## NiMg2Ge (space group P63/mmc)
DFT (r2SCAN) results
mean Bader basin volume V_Bader of Mg: 6.7 Å³
mean Bader basin volume V_Bader of Ni: 26.1 Å³
mean Bader basin volume V_Bader of Ge: 25.6 Å³